Computed values

Bi3SbSeTe5 (space group Cm), neutral bismuth vacancy defect (site 2 of 3), 30-atom cell; r2SCAN+D3(BJ) (remark: doubtful: the moment doesn't fit the electron count, so bands are partly filled on this k-mesh); total spin magnetic moment of the cell 1.272 Bohr magnetons; max. atomic spin moment ms 0.193 Bohr magnetons
Y2ZrInO (space group P4/mmm); DFT-r2SCAN; color coordinate L* 79; colour parameter a* 2; b* (CIELAB color) 0.00; chroma (C*ab) 2
InAsSe3 (space group C2/m); r2SCAN+rVV10; minimum As–Se interatomic distance 2.44 angstrom; minimum In–Se interatomic distance 2.64 angstrom
BaSrCa2In4 (space group R-3m); DFT-r2SCAN; elastic tensor component C11 61.8 GPa; elastic tensor component C12 18.1 GPa; elastic tensor component C13 17.0 GPa; elastic tensor component C33 60.6 GPa; elastic tensor component C44 15.7 GPa; elastic tensor component C14 -7.4 GPa
CaNiCuSi2 (space group I-4m2); DFT-r2SCAN; plasma frequency ωp 5.58 eV; √⟨v_F²⟩ 6.17 ×10⁵ m/s; ρ0 × λ 10.3 ×10⁻¹⁶ Ω m²; smallest intraband plasma frequency 5.40 eV; ωp,max 5.92 eV; resistivity–mean free path product along the best axis 9.99 ×10⁻¹⁶ Ω m²
MgMn6Se5Te2 (space group R3m); DFT-PBEsol (remark: not the ground state); ΔEf -0.20 eV atom⁻¹
Y2ZrZn6 (space group P6/mmm); DFT-r2SCAN; EFG tensor eigenvalue Vzz for Y -3.52 ×10²¹ V/m²; η of the EFG at Y 0.00; EFG tensor eigenvalue Vzz for Zr -7.46 ×10²¹ V/m²; η of the EFG at Zr 0.00; magnitude of the Zr quadrupole coupling constant 31.7 MHz; highest zero-field quadrupole resonance frequency of the Zr nuclei 9.52 MHz
AgTi4S8 (space group R-3m); DFT-r2SCAN; ratio of absorption cross-section to particle volume for a small sphere suspended in water at wavelengths of 400 to 700 nm 14 μm²/μm³; ratio of absorption cross-section to particle volume for a small sphere suspended in water at wavelengths of 700 to 1350 nm 4.3 μm²/μm³